Computed values

According to PET-MAD, anharmonic (SCPH), at 300 K, on a structure that the potential relaxed and DFT didn't, MgHf<sub>3</sub>N<sub>4</sub> (space group Pm-3m) (temperature: 300) has a volume at 300 K from SCPH with a machine-learned potential of 11.40 Å³ per atom and a vibrational entropy at 300 K by SCPH in a learned potential of 157.6 J/(mol K).

According to PET-OMAD, anharmonic (SCPH), at 300 K, on a structure that the potential relaxed and DFT didn't, Mg<sub>4</sub>In<sub>2</sub>N (space group I4<sub>1</sub>/amd) (temperature: 300) has a volume at 300 K from SCPH with a machine-learned potential of 18.40 Å³ per atom and a vibrational entropy at 300 K by SCPH in a learned potential of 213.5 J/(mol K).

According to PET-MAD, anharmonic (SCPH), at 300 K, on a structure that the potential relaxed and DFT didn't, Ti<sub>3</sub>Sn<sub>2</sub>O<sub>10</sub> (space group Cmm2) (temperature: 300) has a volume at 300 K from SCPH with a machine-learned potential of 11.20 Å³ per atom and a vibrational entropy at 300 K by SCPH in a learned potential of 255 J/(mol K).

At the PET-OMAD, anharmonic (SCPH), at 300 K, on a structure that the potential relaxed and DFT didn't level, Y<sub>4</sub>Ta<sub>12</sub>O<sub>35</sub>S (space group Cm) (temperature: 300) shows a volume at 300 K from SCPH with a machine-learned potential of 12.54 Å³ per atom and a vibrational entropy at 300 K by SCPH in a learned potential of 1035 J/(mol K).